The (010) facet of Ca6S5 (C2/m, no. 12) (11.9 Å film) was studied in SOGGA, where its surface ionization energy equals 3.2 eV.

Within r²SCAN+U, the (100) facet of VO2 (vanadium dioxide) (Pca21, no. 29) (top layer O, then O and V, from the bulk band edges) is found to have a surface ionization energy of 7.5 eV.

The (112) facet of tetragonal CsAuI3 perovskite (top layer I, then I and Cs2Au2I2, from the bulk band edges) was studied in HSE, where its surface ionization energy equals 6.2 eV.

Within r²SCAN, the (101) facet of LiMoS2 (P-1, no. 2) is found to have a surface ionization energy of 4.5 eV.

Within HSE, the (100) facet of NaPb2IO6 (P21/c, no. 14) (top layer half a layer of Na, then O, from the bulk band edges) is found to have a surface ionization energy of 5.6 eV.

Within DFT-LDA, a slab cut parallel to the (11-20) plane of GaAl3P3As (about 10 Å thick (on the ordered crystal's own axes), with Sb for the outermost As) is found to have an ionization energy of 5.6 eV.

The (001) facet of In4AsP3 (Amm2, no. 38) (top layer half a layer of In, then 2 P, from the bulk band edges) was studied in r²SCAN+rVV10, where its surface ionization energy equals 4.9 eV.

The (001) surface of BeCdGe2P4 (I-4) (ending in half a plane of CdGe over 2 P, from the bulk band edges) was studied in HSE, where its surface ionization energy equals 4.7 eV.

An atomically thin sheet of Ca2HgI4 (R-3m, no. 166) (1 layer) was studied in HISS+SOC, where its surface ionization energy equals 6.6 eV.

Within r²SCAN, the (001) facet of LiDyP4O12 (lithium dysprosium tetraphosphate) (C2/c, no. 15) (top layer O, then 2 O, from the bulk band edges) (remark: 4f levels left out) is found to have a surface ionization energy of 8.2 eV.

Within r²SCAN+rVV10, a sheet of BSe (two layers, turned 180°, Se over Se) is found to have an ionization energy of 5.8 eV.

Within r²SCAN, the (10-11) surface of Mg2SeS (R-3m) (ending in half a plane of Se over Mg, from the bulk band edges) is found to have a surface ionization energy of 5.9 eV.

The (11-20) facet of Mg4Cd4O(O2)F12 (R3m, no. 160) was studied in r²SCAN+rVV10, where its surface ionization energy equals 5.1 eV.

Within HSE, the (10-1) facet of Pb3SI3Br (P21/m, no. 11) (top layer I (out of PbIBr), then PbBr (out of PbIBr) and Pb, from the bulk band edges) is found to have a surface ionization energy of 6.5 eV.

The (011) facet of In3TaO7 (C2221, no. 20) was studied in r²SCAN, where its surface ionization energy equals 7.0 eV.

The (001) facet of Bi6MgNb3O18 (P1, no. 1) (top layer O, then O and Nb2O, from the bulk band edges) was studied in r²SCAN, where its surface ionization energy equals 6.8 eV.

The (110) facet of LiO3 (lithium ozonide) (Imm2, no. 44) was studied in r²SCAN, where its surface ionization energy equals 6.3 eV.

Within r²SCAN, the (111) facet of BaIr2Si9 (C2/c, no. 15) (top layer BaSi, then 4 Si, from the bulk band edges) is found to have a surface ionization energy of 3.6 eV.

Within GGA-PBEsol, the (010) facet of In3AsS3 (Cm, no. 8) (8.1 Å film) is found to have a surface ionization energy of 5.9 eV.

The (20-1) facet of AgCuTiTe3 (C2/m, no. 12) (top layer Te, then Te and TiTe, from the bulk band edges) was studied in HSE, where its surface ionization energy equals 5.1 eV.

Within r²SCAN, the (111) facet of CuMgVO4 (Cmcm, no. 63) (top layer half a layer of MgO2, then Cu, from the bulk band edges) is found to have a surface ionization energy of 5.5 eV.

The (20-1) facet of Ti3V2O9 (C2/c, no. 15) (top layer O, then Ti, O, O, O, Ti, O, V2O, O, Ti, O, O, O, Ti, O, O and O, from the bulk band edges) was studied in HSE, where its surface ionization energy equals 6.4 eV.

The (11-1) facet of Ge5Te4Se (C2/m, no. 12) (top layer half a layer of Ge, then Te, Ge and Se, from the bulk band edges) was studied in HSE, where its surface ionization energy equals 4.4 eV.

In the lab, TiO2 (phase not stated) shows a surface ionisation energy of 7.3 eV. Within r²SCAN, the (411) surface of TiO2 (Pbca) is found to have a surface ionization energy of 7.5 eV.

Within HSE, the (001) facet of Cs3SmP2S8 (P21/c, no. 14) (top layer Cs, then S, from the bulk band edges) (remark: 4f levels left out) is found to have a surface ionization energy of 4.6 eV.

The (010) facet of rutile-like cobalt(II) dicyanamide (top layer N, then 2 C, from the bulk band edges) was studied in HSE, where its surface ionization energy equals 7.6 eV.

Within HSE, the (01-120) facet of HgIn4P4S (R3m, no. 160) (top layer Hg, then In4P4S, from the bulk band edges) is found to have a surface ionization energy of 5.5 eV.

The (210) surface of LiCaP (Pnma) was studied in r²SCAN, where its surface ionization energy equals 4.2 eV.

The (100) facet of ScF3 (scandium trifluoride) (Pm-3m, no. 221) (top layer half a layer of F, then ScF2, from the bulk band edges) was studied in HSE, where its surface ionization energy equals 12.2 eV.

Within HSE, the (010) surface of Ti2VO4 (Fdd2) (ending in 2 O over Ti2V, from the bulk band edges) is found to have a surface ionization energy of 4.5 eV.

Within r²SCAN, the (112) facet of CdSO4 (cadmium(II) sulfate) (Cmcm, no. 63) (top layer O, then O and O, from the bulk band edges) is found to have a surface ionization energy of 8.2 eV.

The (112) facet of BaSnS3 (Pnma, no. 62) (top layer 2 S, then 2 S and Sn, from the bulk band edges) was studied in HSE, where its surface ionization energy equals 5.9 eV.